Calculated properties

Crystal & Symmetry & Theory & Superconducting temperature at other mu star (0.10) [K] & Superconducting temperature at other mu star (0.16) [K] \\
\hline
Y2MgGe2 & P4/mbm & DFT (r2SCAN) & 0.00 & 0.00 \\